{"compound": "cubic disodium tungstate", "method": "r²SCAN shifted to the HSE06 gap", "photon energy at which the direct absorption coefficient reaches 10 μm⁻¹ [eV]": 6.76, "α_dir(589 nm) [per μm]": 0.00, "ideal solar cell efficiency for a 0.5 μm thick absorber with direct absorption only [%]": 0.0}